Simulation summary

When interstitial Al in Ca3Al2O6 (space group I4/mmm) is calculated with r2SCAN with HSE06 band edges (remark: further charges may be stable), the unpaired electron count at charge +3 is 0.00, the unpaired electron count at charge +2 is 1 and the unpaired electron count at charge +1 is 0.00.
We ran EAM (force field) on triclinic Ag1 Mo4 (space group #2) and found that its volume per atom is 16.2 Å³/atom.